First-principles data

r2SCAN+rVV10 gives HfP2S6 [R3] a total magnetic moment of 0.00 μB per formula unit. DFT-r2SCAN predicts that Cu3VO6 [C2/m] has a magnetic moment of 4.0 μB per formula unit. r2SCAN+U gives LiCrPO₄ [P2₁/m] a total spin moment of 0.00 μB/formula unit. r2SCAN+rVV10 gives Sn2TaO6 [P-3] a total spin moment per formula unit of 0.00 μB. r2SCAN+U predicts that In₃CrO₆ [P2₁/c] has a total spin moment of 0.00 μB/formula unit. HSEsol predicts that rhombohedral CsGeCl3 [R3m] has a total spin moment per formula unit of 0.00 μB. DFT-r2SCAN predicts that BaBiO₃ (barium bismuth oxide) [Imma] has a total spin moment of 0.00 μB per formula unit. r2SCAN+U gives K2CoPdF6 [P4/mbm] a net magnetic moment of 0.00 μB per formula unit. DFT (LDA) predicts that Ta2MnOs [P4/mmm] has a magnetic moment of 0.15 μB/formula unit. DFT-r2SCAN predicts that Sc₂TiZn₆ [P6/mmm] has a net moment of 1.19 μB/formula unit. r2SCAN+U predicts that Cs₂Ac₂PuO₆ [C2/m] has a total spin moment per formula unit of 4.00 μB. DFT (LDA) gives Mn₂RuSn [F4̄3m] (remark: doubtful; other calculations of this phase find no net moment) a magnetic moment of 2.02 μB/formula unit.